First-principles data

AuIn₆Bi₂ [P2/m, No. 10] was studied in r²SCAN+rVV10, where its field gradient Vzz (Bi) equals 17.9 ×10²¹ V/m², its field gradient's asymmetry (Bi) equals 0.08, its quadrupole coupling size (Bi) equals 182 MHz and its highest NQR line (Bi) equals 30.4 MHz.
CuInSn₂Se₅ [Cmc2₁, No. 36] was studied in r²SCAN+rVV10, where its field gradient Vzz (Cu) equals -4.52 ×10²¹ V/m², its field gradient's asymmetry (Cu) equals 0.26, its quadrupole coupling size (Cu) equals 24.0 MHz, its highest NQR line (Cu) equals 12.1 MHz, its field gradient Vzz (In) equals 7.09 ×10²¹ V/m² and its field gradient's asymmetry (In) equals 0.27.